According to r2SCAN meta-GGA, the (0 1 0) surface plane of orthorhombic Sr2MnZrS5 (Cmc2_1) (half a plane of S termination above MnS) has a surface energy of 0.6 J/m2.
According to r2SCAN meta-GGA, monoclinic HfTi3C3N (Pm) has a volume of 11 Å³/atom.
At the r2SCAN+U level, monoclinic Zn2WMoO6 (P2_1/c) shows a bulk modulus of 210 GPa.
According to r2SCAN+U, monoclinic CoMnSeO6 (C2/c) (600 K) has a lattice thermal conductivity within one 100 nm grain (a) of 7.5 W/(m K), a lattice thermal conductivity within one 100 nm grain (b) of 8.1 W/(m K) and a lattice thermal conductivity within one 100 nm grain (c) of 4.0 W/(m K).
At the HSE06 hybrid DFT level, monoclinic CuOsCl6 (C2/m) shows a calculated least direct gap of 1.76 eV.
According to r2SCAN+rVV10, aluminum scandium silicon oxynitride glass (Sc/(Al+Sc+Si) = 0.23, Si/(Al+Sc+Si) = 0.14, N/(N+O) = 0.5) (remark: a learned potential made the glass) has a mean Born charge (Al) of 2.69 e, a mean Born charge (N) of -2.49 e, a mean Born charge (O) of -2.17 e, a mean Born charge (Sc) of 3.49 e and a mean Born charge (Si) of 3.10 e.
According to r2SCAN meta-GGA, orthorhombic Ba2Mg5Ag3 (Ibam) has a volume of 28 Å³/atom.
According to r2SCAN meta-GGA, CoNiP (P4/nmm) has an interband ε2 (0.5 eV) of 21, an interband ε2 (0.75 eV) of 31, an interband ε2 (1 eV) of 40, an interband ε2 (1.25 eV) of 37, an interband ε2 (1.5 eV) of 29 and an interband ε2 (2 eV) of 20.